Calculations on SnYBa$_{2}$O$_{6}$ (Fm-3m, no. 225) with r²SCAN yield a states at Fermi level with spin-orbit coupling of 0.52 per eV per atom.
Calculations on BiAu$_{5}$Ca$_{6}$ (Cmmm, no. 65) with r²SCAN yield a states at Fermi level with spin-orbit coupling of 0.38 per eV per atom.
With r²SCAN, we obtain for AgIrLa$_{3}$ (P-1, no. 2) a states at Fermi level with spin-orbit coupling of 0.89 per eV per atom.
Calculations on IrNiAsO$_{6}$ (P-31c, no. 163) with r2SCAN+U yield a states at Fermi level with spin-orbit coupling of 0.11 per eV per atom.
With r²SCAN, we obtain for BiMg$_{3}$Sc$_{4}$ (C2/m, no. 12) a states at Fermi level with spin-orbit coupling of 0.78 per eV per atom.
Calculations on Cu4AuAl (C2/m) with r²SCAN yield a states at Fermi level with spin-orbit coupling of 0.30 per eV per atom.
With r2SCAN+U, we obtain for CaMnSbO6 (P-31c) a states at Fermi level with spin-orbit coupling of 0.58 per eV per atom.
Calculations on GeTeSe (C2/m, no. 12) with r2SCAN+rVV10 yield a states at Fermi level with spin-orbit coupling of 0.47 per eV per atom.
With r²SCAN, we obtain for MnCu$_{2}$SbS$_{4}$ (I-42m, no. 121) a states at Fermi level with spin-orbit coupling of 0.23 per eV per atom.
With r²SCAN, we obtain for Au$_{2}$Pd$_{4}$Nb (P1, no. 1) a states at Fermi level with spin-orbit coupling of 0.53 per eV per atom.
Calculations on Sc$_{8}$SbAs$_{3}$Te$_{4}$ (R-3m, no. 166) with r²SCAN yield a states at Fermi level with spin-orbit coupling of 0.47 per eV per atom.
With r²SCAN, we obtain for Pt$_{2}$Nd$_{3}$ (R-3, no. 148) a states at Fermi level with spin-orbit coupling of 0.85 per eV per atom.